Computed values

Task: estimate the r2SCAN result for trigonal LiY₃Rh₂ (P3̄m1, trigonal).
Answer: Y 4d orbital occupancy per atom 2.1, E_F-referenced center of mass of the occupied Y 4d partial DOS -2.01 eV, Rh 4d orbital occupancy per atom 8.4 and E_F-referenced center of mass of the occupied Rh 4d partial DOS -2.49 eV

Task: estimate the r2SCAN+rVV10 result for monoclinic C₇H₄Ag₂O₆S (C2/c, monoclinic).
Answer: Ag 4d orbital occupancy per atom 9.9, occupied Ag 4d band center relative to the valence band maximum -1.84 eV, H 1s orbital occupancy per atom 0.6, occupied H 1s band center relative to the valence band maximum -6.37 eV, C 2p orbital occupancy per atom 2.6 and occupied C 2p band center relative to the valence band maximum -5.01 eV

Q: What does r2SCAN give for cubic Sr₂ZnIn (Fm3̄m, cubic)?
A: The Zn 3d orbital occupancy per atom is 10, the E_F-referenced center of mass of the occupied Zn 3d partial DOS is -7.11 eV, the In 5s orbital occupancy per atom is 1.6, the E_F-referenced center of mass of the occupied In 5s partial DOS is -5.09 eV, the In 5p orbital occupancy per atom is 3.4 and the E_F-referenced center of mass of the occupied In 5p partial DOS is -0.90 eV.

Task: estimate the r2SCAN result for tetragonal Y₂PdCu₃Ge₄ (P4̄m2, tetragonal).
Answer: Y 4d orbital occupancy per atom 2.1, E_F-referenced center of mass of the occupied Y 4d partial DOS -2.69 eV, Pd 4d orbital occupancy per atom 9.3, E_F-referenced center of mass of the occupied Pd 4d partial DOS -3.70 eV, Cu 3d orbital occupancy per atom 9.7 and E_F-referenced center of mass of the occupied Cu 3d partial DOS -3.73 eV

Task: estimate the r2SCAN result for lintisite (Na₃LiTi₂Si₄O₁₄·2H₂O).
Answer: O 2p orbital occupancy per atom 5.1 and occupied O 2p band center relative to the valence band maximum -2.30 eV

Task: estimate the r2SCAN result for pyrite-type MgSe2 (Pa-3).
Answer: Se 4p orbital occupancy per atom 4.7 and occupied Se 4p band center relative to the valence band maximum -2.56 eV

Q: What does r2SCAN give for monoclinic CaPt₃Al₆ (P2₁/m, monoclinic)?
A: The Pt 5d orbital occupancy per atom is 9.0, the E_F-referenced center of mass of the occupied Pt 5d partial DOS is -4.35 eV, the Al 3p orbital occupancy per atom is 2.2 and the E_F-referenced center of mass of the occupied Al 3p partial DOS is -3.81 eV.

Task: estimate the r2SCAN+rVV10 result for triclinic C₁₃H₁₀N₄O (P1̄, triclinic).
Answer: C 2p orbital occupancy per atom 2.7, occupied C 2p band center relative to the valence band maximum -5.01 eV, H 1s orbital occupancy per atom 0.7, occupied H 1s band center relative to the valence band maximum -5.35 eV, O 2p orbital occupancy per atom 4.6 and occupied O 2p band center relative to the valence band maximum -2.85 eV

Task: estimate the r2SCAN result for orthorhombic BaV₂O₆ (C222, orthorhombic).
Answer: Ba 5p orbital occupancy per atom 6.0, occupied Ba 5p band center relative to the valence band maximum -9.82 eV, V 3d orbital occupancy per atom 2.9, occupied V 3d band center relative to the valence band maximum -2.93 eV, O 2p orbital occupancy per atom 4.8 and occupied O 2p band center relative to the valence band maximum -1.90 eV

Task: estimate the r2SCAN+rVV10 result for orthorhombic CsNa₂BS₃ (Pmmn, orthorhombic).
Answer: Cs 5p orbital occupancy per atom 6.0, occupied Cs 5p band center relative to the valence band maximum -8.17 eV, B 2p orbital occupancy per atom 2.3, S 3p orbital occupancy per atom 4.9 and occupied S 3p band center relative to the valence band maximum -2.09 eV

Task: estimate the r2SCAN result for monoclinic Ba₂GdBiO₆ (C2/m, monoclinic).
Answer: Bi 6s orbital occupancy per atom 1.0, occupied Bi 6s band center relative to the valence band maximum -8.16 eV, Bi 6p orbital occupancy per atom 1.1, occupied Bi 6p band center relative to the valence band maximum -3.57 eV, O 2p orbital occupancy per atom 5.1 and occupied O 2p band center relative to the valence band maximum -1.41 eV

Task: estimate the r2SCAN+U result for cubic Ra₂PuSnO₆ (Fm3̄m, cubic).
Answer: Pu 6d orbital occupancy per atom 1.7, occupied Pu 6d band center relative to the valence band maximum -3.55 eV, Pu 5f orbital occupancy per atom 4.8, occupied Pu 5f band center relative to the valence band maximum -1.34 eV, Sn 5s orbital occupancy per atom 0.7 and occupied Sn 5s band center relative to the valence band maximum -6.73 eV

Q: What does r2SCAN give for YAg5Zn2 (Immm)?
A: The Y 4d orbital occupancy per atom is 2.3, the E_F-referenced center of mass of the occupied Y 4d partial DOS is -1.88 eV, the Ag 4d orbital occupancy per atom is 9.9, the E_F-referenced center of mass of the occupied Ag 4d partial DOS is -4.97 eV, the Zn 3d orbital occupancy per atom is 10 and the E_F-referenced center of mass of the occupied Zn 3d partial DOS is -7.62 eV.

Q: What does r2SCAN+rVV10 give for trigonal WMo₂Se₂S₄ (P3m1, trigonal)?
A: The S 3p orbital occupancy per atom is 4.3 and the occupied S 3p band center relative to the valence band maximum is -4.06 eV.

Task: estimate the r2SCAN+rVV10 result for monoclinic RaLaBr₅ (C2/c, monoclinic).
Answer: La 5d orbital occupancy per atom 1.6, La 4f orbital occupancy per atom 0.2, occupied La 4f band center relative to the valence band maximum -1.33 eV, Br 4p orbital occupancy per atom 5.5 and occupied Br 4p band center relative to the valence band maximum -1.66 eV

Task: estimate the r2SCAN result for Y2CuZn (Fm-3m).
Answer: Y 4d orbital occupancy per atom 2.4, E_F-referenced center of mass of the occupied Y 4d partial DOS -1.88 eV, Cu 3d orbital occupancy per atom 9.7, E_F-referenced center of mass of the occupied Cu 3d partial DOS -3.07 eV, Zn 3d orbital occupancy per atom 9.9 and E_F-referenced center of mass of the occupied Zn 3d partial DOS -7.31 eV

Task: estimate the r2SCAN result for tetragonal Mg₃BN₃ (P4/mmm, tetragonal).
Answer: B 2p orbital occupancy per atom 1.5, occupied B 2p band center relative to the valence band maximum -5.99 eV, N 2p orbital occupancy per atom 4.7 and occupied N 2p band center relative to the valence band maximum -4.04 eV

Q: What does r2SCAN+rVV10 give for monoclinic Rb₃CePa₂Te₆ (C2/m, monoclinic)?
A: The Pa 5f orbital occupancy per atom is 1.9, the E_F-referenced center of mass of the occupied Pa 5f partial DOS is -0.68 eV, the Te 5s orbital occupancy per atom is 1.7, the E_F-referenced center of mass of the occupied Te 5s partial DOS is -11.53 eV, the Te 5p orbital occupancy per atom is 4.6 and the E_F-referenced center of mass of the occupied Te 5p partial DOS is -3.20 eV.

Task: estimate the r2SCAN result for WIrP (Pnma).
Answer: W 5d orbital occupancy per atom 5.2, E_F-referenced center of mass of the occupied W 5d partial DOS -3.30 eV, Ir 5d orbital occupancy per atom 7.8, E_F-referenced center of mass of the occupied Ir 5d partial DOS -4.56 eV, P 3p orbital occupancy per atom 3.4 and E_F-referenced center of mass of the occupied P 3p partial DOS -6.65 eV

Task: estimate the r2SCAN+rVV10 result for orthorhombic Rb₂AgVSe₄ (Fddd, orthorhombic).
Answer: Rb 4p orbital occupancy per atom 6.0, occupied Rb 4p band center relative to the valence band maximum -10.66 eV, Ag 4d orbital occupancy per atom 9.7, occupied Ag 4d band center relative to the valence band maximum -3.86 eV, V 3d orbital occupancy per atom 3.8 and occupied V 3d band center relative to the valence band maximum -2.27 eV

Task: estimate the r2SCAN result for orthorhombic Y₆Zn₂Bi (Immm, orthorhombic).
Answer: Y 4d orbital occupancy per atom 2.2, E_F-referenced center of mass of the occupied Y 4d partial DOS -1.33 eV, Zn 3d orbital occupancy per atom 9.9, E_F-referenced center of mass of the occupied Zn 3d partial DOS -7.17 eV, Bi 6s orbital occupancy per atom 1.6 and E_F-referenced center of mass of the occupied Bi 6s partial DOS -11.51 eV

Task: estimate the r2SCAN result for WFe2B (Cmcm).
Answer: W 5d orbital occupancy per atom 5.0, E_F-referenced center of mass of the occupied W 5d partial DOS -3.34 eV, Fe 3d orbital occupancy per atom 6.7, E_F-referenced center of mass of the occupied Fe 3d partial DOS -2.87 eV, B 2p orbital occupancy per atom 2.8 and E_F-referenced center of mass of the occupied B 2p partial DOS -4.65 eV

Task: estimate the r2SCAN result for monoclinic FeNi₅Pd₆ (P2/m, monoclinic).
Answer: Fe 3d orbital occupancy per atom 6.4, E_F-referenced center of mass of the occupied Fe 3d partial DOS -3.88 eV, Ni 3d orbital occupancy per atom 8.7, E_F-referenced center of mass of the occupied Ni 3d partial DOS -1.95 eV, Pd 4d orbital occupancy per atom 9.3 and E_F-referenced center of mass of the occupied Pd 4d partial DOS -3.32 eV

Q: What does r2SCAN+rVV10 give for monoclinic Cs₂Cd₂Te₂S (C2/m, monoclinic)?
A: The Te 5p orbital occupancy per atom is 5.1, the occupied Te 5p band center relative to the valence band maximum is -1.47 eV, the S 3p orbital occupancy per atom is 5.4 and the occupied S 3p band center relative to the valence band maximum is -1.15 eV.

Task: estimate the r2SCAN result for monoclinic Rb₅NpO₆ (C2/m, monoclinic).
Answer: Rb 4p orbital occupancy per atom 5.9, occupied Rb 4p band center relative to the valence band maximum -9.93 eV, Np 6d orbital occupancy per atom 1.8, occupied Np 6d band center relative to the valence band maximum -2.52 eV, Np 5f orbital occupancy per atom 3.5 and occupied Np 5f band center relative to the valence band maximum -1.59 eV

Q: What does r2SCAN give for SrRh6Se8 (R-3)?
A: The Rh 4d orbital occupancy per atom is 8.1, the E_F-referenced center of mass of the occupied Rh 4d partial DOS is -2.74 eV, the Se 4p orbital occupancy per atom is 4.4 and the E_F-referenced center of mass of the occupied Se 4p partial DOS is -4.16 eV.